Computed values

Task: estimate the r²SCAN result for rhombohedral iron zinc antimonide (Fe3ZnSb12) (R-3, No. 148).
Answer: relative change in magnetic moment per unit volumetric strain, (dM/M)/(dV/V) 4.76 and modulus of hydrostatic compression 52.0 GPa

Q: What does r²SCAN give for tetragonal CaAl11 intermetallic (I4_1/amd, No. 141)?
A: The interband imaginary permittivity ε″ at 0.5 eV is 247, the interband imaginary permittivity ε″ at 0.75 eV is 133, the interband imaginary permittivity ε″ at 1 eV is 92, the interband imaginary permittivity ε″ at 1.25 eV is 62, the interband imaginary permittivity ε″ at 1.5 eV is 45 and the interband imaginary permittivity ε″ at 2 eV is 23.